Simulation summary

| formula | symmetry | theory | result |
|---|---|---|---|
| Au<sub>2</sub>In<sub>3</sub>Mg<sub>3</sub>Rh | P-62m | DFT (r2SCAN) | plasma energy 5.1 eV; root mean square Fermi speed 0.85 ×10⁶ m/s; states of both spins at Fermi level 0.26 per eV per atom; electron phonon coupling lambda 0.32; transport electron phonon coupling 0.32; phonon energy below which half of the transport coupling lies 8.2 meV |
| CoPtO2 | R-3m | DFT (r2SCAN) | plasma energy 4.8 eV; root mean square Fermi speed 1.05 ×10⁶ m/s; coupling weighted logarithmic mean phonon energy 16 meV; coupling weighted root mean square phonon energy 20 meV; lambda times mean square phonon energy 26 meV²; phonon energy below which half of lambda lies 15 meV |
| Sr2Pb3 | P4/mbm | DFT (r2SCAN) | plasma energy 3.9 eV; root mean square Fermi speed 0.64 ×10⁶ m/s; coupling weighted logarithmic mean phonon energy 5.3 meV; coupling weighted root mean square phonon energy 6.7 meV; lambda times mean square phonon energy 35 meV²; phonon energy below which half of lambda lies 4.7 meV |
| RhB | P63/mmc | DFT (r2SCAN) | plasma energy (a) 4.6 eV; plasma energy (c) 5.3 eV |
| marcasite-type N<sub>2</sub>Ru | - | DFT (r2SCAN) | plasma energy 4.0 eV; root mean square Fermi speed 0.41 ×10⁶ m/s; coupling weighted logarithmic mean phonon energy 35 meV; coupling weighted root mean square phonon energy 51 meV; lambda times mean square phonon energy 1600 meV²; phonon energy below which half of lambda lies 32 meV |
| Ca<sub>2</sub>CdPt<sub>2</sub> | Immm | DFT (r2SCAN) | plasma energy 5.1 eV; root mean square Fermi speed 0.74 ×10⁶ m/s; coupling weighted logarithmic mean phonon energy 11 meV; coupling weighted root mean square phonon energy 14 meV; lambda times mean square phonon energy 46 meV²; phonon energy below which half of lambda lies 10 meV |
| TaW | P21/m | DFT (r2SCAN) | plasma energy 7.4 eV; root mean square Fermi speed 0.68 ×10⁶ m/s; states of both spins at Fermi level 0.76 per eV per atom; electron phonon coupling lambda 0.43; transport electron phonon coupling 0.41; phonon energy below which half of the transport coupling lies 18 meV |
| Ga<sub>5</sub>Mg<sub>2</sub> | I4/mmm | DFT (r2SCAN) | plasma energy 4.9 eV; root mean square Fermi speed 0.90 ×10⁶ m/s; states of both spins at Fermi level 0.21 per eV per atom; electron phonon coupling lambda 0.38; transport electron phonon coupling 0.36; phonon energy below which half of the transport coupling lies 15 meV |
| MoNiP | P-62m | DFT (r2SCAN) | plasma energy (a) 2.7 eV; plasma energy (c) 2.7 eV |
| Ni<sub>2</sub>P<sub>4</sub>Sr | Fddd | DFT (r2SCAN) | plasma energy 2.9 eV; root mean square Fermi speed 0.40 ×10⁶ m/s; states of both spins at Fermi level 0.34 per eV per atom; electron phonon coupling lambda 0.31; transport electron phonon coupling 0.34; phonon energy below which half of the transport coupling lies 18 meV |
| Ge<sub>2</sub>Ir<sub>2</sub>Sr | I4/mmm | PBEsol + SOC | plasma energy 3.8 eV; root mean square Fermi speed 0.63 ×10⁶ m/s; states of both spins at Fermi level 0.26 per eV per atom; electron phonon coupling lambda 0.23; transport electron phonon coupling 0.24; phonon energy below which half of the transport coupling lies 12 meV |
| PTh | Fm-3m | DFT (r2SCAN) | plasma energy 5.7 eV; root mean square Fermi speed 0.68 ×10⁶ m/s; states of both spins at Fermi level 0.68 per eV per atom; electron phonon coupling lambda 0.37; transport electron phonon coupling 0.43; phonon energy below which half of the transport coupling lies 12 meV |
| AsCV<sub>2</sub> MAX phase | - | DFT (r2SCAN) | plasma energy 4.1 eV; root mean square Fermi speed 0.35 ×10⁶ m/s; coupling weighted logarithmic mean phonon energy 32 meV; coupling weighted root mean square phonon energy 40 meV; lambda times mean square phonon energy 770 meV²; phonon energy below which half of lambda lies 30 meV |
| Ga<sub>3</sub>OZr<sub>5</sub> | P6<sub>3</sub>/mcm | DFT (r2SCAN) | plasma energy 2.4 eV; root mean square Fermi speed 0.25 ×10⁶ m/s; states of both spins at Fermi level 0.62 per eV per atom; electron phonon coupling lambda 0.83; transport electron phonon coupling 0.83; phonon energy below which half of the transport coupling lies 12 meV |
| La<sub>12</sub>Ni<sub>6</sub>Zn | Im-3 | DFT (r2SCAN) | plasma energy 2.2 eV; root mean square Fermi speed 0.25 ×10⁶ m/s; states of both spins at Fermi level 0.85 per eV per atom; electron phonon coupling lambda 1.11; transport electron phonon coupling 1.14; phonon energy below which half of the transport coupling lies 5.5 meV |
| RuSi | Immm | DFT (r2SCAN) | plasma energy 4.2 eV; root mean square Fermi speed 0.49 ×10⁶ m/s; coupling weighted logarithmic mean phonon energy 23 meV; coupling weighted root mean square phonon energy 26 meV; lambda times mean square phonon energy 210 meV²; phonon energy below which half of lambda lies 22 meV |
| SrRuB | P4/nmm | DFT (r2SCAN) | plasma energy (a) 4.2 eV; plasma energy (c) 1.5 eV |
| Al<sub>4</sub>NiY | Cmcm | DFT (r2SCAN) | plasma energy 4.4 eV; root mean square Fermi speed 0.60 ×10⁶ m/s; states of both spins at Fermi level 0.36 per eV per atom; electron phonon coupling lambda 0.33; transport electron phonon coupling 0.34; phonon energy below which half of the transport coupling lies 22 meV |